r2SCAN+U run on Y2Ni2O7 (Fd-3m, cubic) finished: hydrostatic pressure coefficient of the energy gap = 10.9 meV/GPa, calculated hydrostatic deformation potential of the gap (dE_g/dlnV) = -2.26 eV, calculated change in the smallest direct energy gap per unit volumetric strain = -2.26 eV, bulk modulus = 207 GPa
DFT-r2SCAN run on SrCaCr2O8 (I-4m2, tetragonal) finished: hydrostatic pressure coefficient of the energy gap = -8.0 meV/GPa, calculated hydrostatic deformation potential of the gap (dE_g/dlnV) = 0.56 eV, calculated change in the smallest direct energy gap per unit volumetric strain = 0.56 eV, bulk modulus = 70.4 GPa
DFT-r2SCAN run on YTiSbO6 (P312, trigonal) finished: hydrostatic pressure coefficient of the energy gap = 15.2 meV/GPa, calculated hydrostatic deformation potential of the gap (dE_g/dlnV) = -2.36 eV, calculated change in the smallest direct energy gap per unit volumetric strain = -1.60 eV, bulk modulus = 156 GPa
r2SCAN+U run on hexagonal TmMnO3 (P63cm, hexagonal) (remark: 4f levels left out; 4f moments left out) finished: hydrostatic pressure coefficient of the energy gap = 10.1 meV/GPa, calculated hydrostatic deformation potential of the gap (dE_g/dlnV) = -1.76 eV, calculated change in the smallest direct energy gap per unit volumetric strain = -1.76 eV, relative change in magnetic moment per unit volumetric strain, (dM/M)/(dV/V) = 0.30, bulk modulus = 174 GPa